Task: estimate the r2SCAN with HSE06's opening result for amorphous SiO2/largely crystalline HfO2 with an oxide layer of 75% Li and 25% V (remark: a learned potential made the glass).
Answer: theoretical Eg(slab) 3.467 eV

Q: What does r2SCAN with HSE06's opening give for amorphous SiO2/largely crystalline HfO2 with an oxide layer of 75% Ge and 25% Nb (remark: a learned potential made the glass)?
A: The theoretical Eg(slab) is 4.479 eV.